orthorhombic BiInS₃ in Pnma, conduction electrons
functional: r2SCAN with spin–orbit coupling
max. power factor/τ (T = 300 K): 3.4 ×10¹⁰ W/(m K² s)
max. power factor/τ (T = 600 K): 8.2 ×10¹⁰ W/(m K² s)
max. power factor/τ (T = 900 K): 13 ×10¹⁰ W/(m K² s)